{"compound": "Cr2RhN", "space_group": "R3m, no. 160", "method": "r2SCAN", "convex hull distance ΔE_hull [meV/atom]": 112, "cohesive energy Ec [eV atom⁻¹]": 4.69, "total density of states (TDOS) at EF [per eV per atom]": 0.56, "γ_bare [mJ/(mol K²)]": 5.28, "D_calc [g/cm^3]": 8.23}
{"compound": "TaMnSi", "space_group": "P-62m, no. 189", "method": "r2SCAN", "convex hull distance ΔE_hull [meV/atom]": 24, "cohesive energy Ec [eV atom⁻¹]": 5.84, "total density of states (TDOS) at EF [per eV per atom]": 0.50, "γ_bare [mJ/(mol K²)]": 3.54, "D_calc [g/cm^3]": 10.4, "formation energy per atom including spin-orbit coupling [eV atom⁻¹]": -0.556}
{"compound": "V4Fe2N", "space_group": "Fd-3m, no. 227", "method": "r2SCAN", "convex hull distance ΔE_hull [meV/atom]": 55, "cohesive energy Ec [eV atom⁻¹]": 5.16, "total density of states (TDOS) at EF [per eV per atom]": 0.59, "γ_bare [mJ/(mol K²)]": 9.73, "D_calc [g/cm^3]": 6.82}
{"compound": "RbEu3F10", "space_group": "Fm-3m, no. 225", "method": "r2SCAN", "CV,m at 50 K [J/(mol K)]": 76, "CV,m at 100 K [J/(mol K)]": 175, "CV,m at 200 K [J/(mol K)]": 276, "CV,m at 298 K [J/(mol K)]": 312, "CV,m at 600 K [J/(mol K)]": 339, "CV,m at 1000 K [J/(mol K)]": 346}
{"compound": "Mn2CrS6", "space_group": "C2/m, no. 12", "method": "r2SCAN+rVV10", "convex hull distance ΔE_hull [meV/atom]": 48, "cohesive energy Ec [eV atom⁻¹]": 4.02, "total density of states (TDOS) at EF [per eV per atom]": 0.29, "γ_bare [mJ/(mol K²)]": 6.21, "D_calc [g/cm^3]": 3.58}
{"compound": "Hf4RhZn", "space_group": "P4/mmm, no. 123", "method": "PBEsol+DMFT", "Sommerfeld coefficient γ [mJ/(mol K²)]": 8.748}
{"compound": "CaFe2B6", "space_group": "Immm, no. 71", "method": "r2SCAN", "convex hull distance ΔE_hull [meV/atom]": 43, "cohesive energy Ec [eV atom⁻¹]": 5.75, "total density of states (TDOS) at EF [per eV per atom]": 0.17, "γ_bare [mJ/(mol K²)]": 3.69, "D_calc [g/cm^3]": 4.49}
{"compound": "ZrWV4", "space_group": "F-43m, no. 216", "method": "PBEsol+DMFT", "Sommerfeld coefficient γ [mJ/(mol K²)]": 30.714}
{"compound": "hafnium tetrachloride (HfCl4)", "space_group": "P2/c, no. 13", "measured": "heat capacity = 120.5 J/(mol K) (single crystal, 298 K)", "method": "r2SCAN+rVV10", "CV,m at 50 K [J/(mol K)]": 45.0, "CV,m at 100 K [J/(mol K)]": 78.0, "CV,m at 200 K [J/(mol K)]": 106.5, "CV,m at 298 K [J/(mol K)]": 115.5, "CV,m at 600 K [J/(mol K)]": 122.0, "CV,m at 1000 K [J/(mol K)]": 124.0}
{"compound": "Ta8Nb", "space_group": "I4/mmm, no. 139", "method": "r2SCAN", "convex hull distance ΔE_hull [meV/atom]": 8, "cohesive energy Ec [eV atom⁻¹]": 7.79, "total density of states (TDOS) at EF [per eV per atom]": 1.30, "γ_bare [mJ/(mol K²)]": 27.54, "D_calc [g/cm^3]": 15.77, "formation energy per atom including spin-orbit coupling [eV atom⁻¹]": -0.002}
{"compound": "CdBe2O3", "space_group": "Pca21, no. 29", "method": "PET-MAD, harmonic, on a structure that the potential relaxed and DFT didn't", "MLIP ratio of the top to the bottom of the first phonon gap (1 if gapless)": 1, "EZP (ML potential) [meV/atom]": 90.0, "MLIP vibrational entropy S_vib at 298 K [J/(mol K)]": 84.0}
{"compound": "Al2B3N5", "space_group": "Imm2, no. 44", "method": "PET-OMAD-S (machine-learned potential)", "wavenumber of the lowest-lying optical phonon at the Brillouin zone centre (negative if imaginary) [cm^-1]": 246.0, "mean coefficient of linear thermal expansion at T = 300 K [ppm/°C]": 2.554, "Gruneisen gamma at 300 K": 0.804, "Cp (300 K) [J/(mol K)]": 121.0, "S(298.15 K) [J/(mol K)]": 69.47}